r2SCAN+rVV10 predicts that amorphous Ge0.09As0.24Sb0.21Se0.46 (remark: a learned potential made the glass; its conductivities tend to be high) has a glass-limit thermal conductivity at 300 K from Cahill's formula of 0.28 W m-1 K-1, a Cahill-Pohl minimum thermal conductivity at high temperature of 0.29 W m-1 K-1, a v_L of 2.35 km/s and a shear sound velocity of 1.27 km/s.
r2SCAN+rVV10 gives amorphous Sb0.49Te0.29Se0.22 (remark: a learned potential made the glass; its conductivities tend to be high) a glass-limit thermal conductivity at 300 K from Cahill's formula of 0.25 W m-1 K-1, a Cahill-Pohl minimum thermal conductivity at high temperature of 0.25 W m-1 K-1, a v_L of 2.28 km/s and a shear sound velocity of 1.21 km/s.
r2SCAN+rVV10 gives amorphous Sn74Zn26 oxide (remark: a learned potential made the glass) a glass-limit thermal conductivity at 300 K from Cahill's formula of 0.98 W m-1 K-1, a Cahill-Pohl minimum thermal conductivity at high temperature of 1.1 W m-1 K-1, a v_L of 5.36 km/s and a shear sound velocity of 2.73 km/s.
r2SCAN+rVV10 predicts that amorphous Mg44Al34B14Si8 oxide (remark: a learned potential made the glass) has a glass-limit thermal conductivity at 300 K from Cahill's formula of 1.3 W m-1 K-1, a Cahill-Pohl minimum thermal conductivity at high temperature of 1.7 W m-1 K-1, a v_L of 7.38 km/s and a shear sound velocity of 4.02 km/s.
r2SCAN+rVV10 gives amorphous Hf90Al10 oxide (remark: a learned potential made the glass) a glass-limit thermal conductivity at 300 K from Cahill's formula of 0.93 W m-1 K-1, a Cahill-Pohl minimum thermal conductivity at high temperature of 1.0 W m-1 K-1, a v_L of 4.78 km/s and a shear sound velocity of 2.52 km/s.
r2SCAN+rVV10 predicts that amorphous Ge0.21As0.19Sb0.22Se0.38 (remark: a learned potential made the glass; its conductivities tend to be high) has a glass-limit thermal conductivity at 300 K from Cahill's formula of 0.32 W m-1 K-1, a Cahill-Pohl minimum thermal conductivity at high temperature of 0.32 W m-1 K-1, a v_L of 2.59 km/s and a shear sound velocity of 1.43 km/s.
r2SCAN+rVV10 gives amorphous aluminum yttrium hafnium oxynitride (Y/(Al+Y+Hf) = 0.32, Hf/(Al+Y+Hf) = 0.26, N/(N+O) = 0.35) (remark: a learned potential made the glass) a glass-limit thermal conductivity at 300 K from Cahill's formula of 1.0 W m-1 K-1, a Cahill-Pohl minimum thermal conductivity at high temperature of 1.2 W m-1 K-1, a v_L of 5.70 km/s and a shear sound velocity of 3.04 km/s.
r2SCAN+rVV10 gives amorphous C-B-H (33 at.% B and 25 at.% H, balance C, 2.004 g/cm3) (remark: a learned potential made the glass) a glass-limit thermal conductivity at 300 K from Cahill's formula of 1.9 W m-1 K-1, a Cahill-Pohl minimum thermal conductivity at high temperature of 3.4 W m-1 K-1, a v_L of 10.7 km/s and a shear sound velocity of 6.09 km/s.
r2SCAN+rVV10 gives amorphous silicon lanthanum aluminum oxynitride (La/(Si+La+Al) = 0.19, Al/(Si+La+Al) = 0.14, N/(N+O) = 0.6) (remark: a learned potential made the glass) a glass-limit thermal conductivity at 300 K from Cahill's formula of 1.2 W m-1 K-1, a Cahill-Pohl minimum thermal conductivity at high temperature of 1.5 W m-1 K-1, a v_L of 6.97 km/s and a shear sound velocity of 3.90 km/s.
r2SCAN+rVV10 predicts that amorphous Si0.69Ti0.13B0.11Al0.07O1.91 (remark: a learned potential made the glass) has a glass-limit thermal conductivity at 300 K from Cahill's formula of 1.0 W m-1 K-1, a Cahill-Pohl minimum thermal conductivity at high temperature of 1.1 W m-1 K-1, a v_L of 5.44 km/s and a shear sound velocity of 3.23 km/s.
r2SCAN+rVV10 predicts that amorphous Hf36Ta29Al18Zr17 oxide (remark: a learned potential made the glass) has a glass-limit thermal conductivity at 300 K from Cahill's formula of 0.97 W m-1 K-1, a Cahill-Pohl minimum thermal conductivity at high temperature of 1.1 W m-1 K-1, a v_L of 5.08 km/s and a shear sound velocity of 2.69 km/s.
r2SCAN+rVV10 predicts that amorphous Al0.59Zr0.41O1.705 (remark: a learned potential made the glass) has a glass-limit thermal conductivity at 300 K from Cahill's formula of 1.3 W m-1 K-1, a Cahill-Pohl minimum thermal conductivity at high temperature of 1.6 W m-1 K-1, a v_L of 6.96 km/s and a shear sound velocity of 3.72 km/s.
r2SCAN+rVV10 predicts that amorphous Ti0.51Mg0.49O1.51 (remark: a learned potential made the glass) has a glass-limit thermal conductivity at 300 K from Cahill's formula of 1.3 W m-1 K-1, a Cahill-Pohl minimum thermal conductivity at high temperature of 1.6 W m-1 K-1, a v_L of 6.77 km/s and a shear sound velocity of 3.60 km/s.
r2SCAN+rVV10 predicts that amorphous Ga0.22Te0.21Se0.27S0.3 (remark: a learned potential made the glass; its conductivities tend to be high) has a glass-limit thermal conductivity at 300 K from Cahill's formula of 0.32 W m-1 K-1, a Cahill-Pohl minimum thermal conductivity at high temperature of 0.33 W m-1 K-1, a v_L of 2.60 km/s and a shear sound velocity of 1.44 km/s.
r2SCAN+rVV10 gives amorphous Si0.79Al0.11Zn0.1O1.84 (remark: a learned potential made the glass; the cells have voids) a glass-limit thermal conductivity at 300 K from Cahill's formula of 1.0 W m-1 K-1, a Cahill-Pohl minimum thermal conductivity at high temperature of 1.1 W m-1 K-1, a v_L of 5.48 km/s and a shear sound velocity of 3.30 km/s.